1. O16PbS16Zn31 (C2): r2SCANh volume of the unit cell 1976 Å³, number of formula units Z 2, volume per atom 15.44 Å³
2. magnesium telluride (Fm-3m): PBEsol cell volume (8 atoms) 205.8 Å³